First-principles data

According to r2SCAN+rVV10, rhombohedral SbSiTe3 (space group #148) (600 K) has a phonon thermal conductivity in the a direction inside one 100 nm grain of 1.1 W/mK, a κL along b in a single 100 nm grain of 1.1 W/mK and a c-axis lattice thermal conductivity of a single 100 nm grain of 0.30 W/mK. At the r2SCAN+rVV10 level, a bilayer with GaGeTe on top of GaS shows an interlayer binding energy of 12.31 meV/Å^2, a d_interlayer of 3.793 angstrom and a potential step due to the interface dipole of 0.008 eV. At the PET-OMAD-S (machine-learned potential) level, Ga5Sb2AsTe3 (space group Pmm2) shows a cell volume per atom of 28.5 Å^3/atom. At the WC level, rhombohedral Be3CdS2Se2 (space group #160) shows a theoretical bandgap energy of 1.16 eV. According to r²SCAN, tetragonal RhRuSbTi (space group #119) has a colour parameter L* of 79, a redness (a*) of 0.00, a colour coordinate b* of -5 and a C* (CIELAB color) of 5. At the r²SCAN level, monoclinic F7GeLi3 (space group #8) shows a mean atoms-in-molecules (AIM) basin volume for Li of 3.3 Å^3, a mean atoms-in-molecules (AIM) basin volume for Ge of 5.4 Å^3 and a mean atoms-in-molecules (AIM) basin volume for F of 15.9 Å^3. According to HSE06, wurtzite gallium mononitride has a ΔEf of -0.55 eV per atom. In experiments on it, the formation enthalpy is -37.7 kcal/mol (N2 equilibrium pressure). At the r2SCAN+SOC level, GeAsP (space group P21) (remark: The undoped crystal's own electrons and holes change the coefficient by 10 μV/K or more up to 10¹⁸ per cm³ at 900 K, and the second set's often at heavier doping and lower temperature too. Those values hang on the gap, and on giving electrons and holes the same relaxation time. r2SCAN usually makes a gap too narrow. HSE06 gives these bands a gap of 1.42 eV) shows a carrier concentration n = p in the undoped material at 600 K of 1.5e+15 cm⁻³ and a carrier concentration n = p in the undoped material at 900 K of 1.2e+17 cm⁻³. According to r2SCAN+SOC, conduction electrons in rhombohedral B12ClH12Rb3 (space group #166) has a peak thermoelectric power factor per relaxation time at 300 K of 3.7 ×10¹⁰ W/(m K² s), a peak thermoelectric power factor per relaxation time at 600 K of 13 ×10¹⁰ W/(m K² s) and a peak thermoelectric power factor per relaxation time at 900 K of 24 ×10¹⁰ W/(m K² s). According to r2SCAN+rVV10, tetragonal HgK2Se4Sn (space group #121) has a first-neighbor distance r(Sn–Se) of 2.55 angstrom, a first-neighbor distance r(Hg–Se) of 2.72 angstrom and a first-neighbor distance r(K–Se) of 3.37 angstrom. According to r2SCAN+rVV10 with HSE06 band edges, Si replacing B (Si_B) in orthorhombic B5Bi3O12 (space group #62) (4c (0.2, 0.25, 0.99)) has an ε(+/0) − Ev of 3.70 eV and a donor ionization energy (+/0) of 1.00 eV. At the r2SCAN+U level, orthorhombic MoO4Sc (space group #60) shows a linear pressure coefficient of Eg of -11.8 meV/GPa, a theoretical change in band gap per unit volumetric strain of 2.17 eV, a theoretical change in the smallest direct energy gap per unit volumetric strain of 1.01 eV, a fractional change in magnetic moment per fractional change in volume of 0.32 and an inverse volume compressibility of 184 GPa. According to r2SCAN+U, monoclinic lutetium nickelate (space group #14) has an electron DOS effective mass of 3.2 m_0, an effective conduction band density of states (300 K) of 1.4e+20 cm⁻³, a splitting between the lowest CB and the next like-spin CB of 0.00 eV, an energy separation to the opposite-spin conduction band minimum of 1.32 eV, an effective mass of holes of 0.89 m_0 and an effective hole mass for density of states calculations of 1.4 m_0. According to HSE06+BSE, rhombohedral BrF2Na (space group #166) ((0001)-plane biaxial strain: -1.2%) has a lowest direct exciton binding energy of 2.573 eV. According to r²SCAN, Ca2Fe2Si2C (space group C2/m) has a mean Bader effective charge QB of Ca of 1.38 e, a mean Bader effective charge QB of Fe of -0.13 e, a mean Bader effective charge QB of Si of -0.62 e and a mean Bader effective charge QB of C of -1.26 e. At the HSE06 level, interstitial Lu in fergusonite LuNbO4 (space group C2/c) shows an ε(3+/2+) − Ev of 3.57 eV and an Ec − ε(3+/2+) of 1.66 eV.